Computed values

formula; symmetry; method; slope of ln(magnetic moment) vs. ln(volume); incompressibility K [GPa]
BaIr₃Zn₂; No. 191; r²SCAN; 1.74; 149
Mn3Co20B6; Fm-3m; r²SCAN; 1.40; 202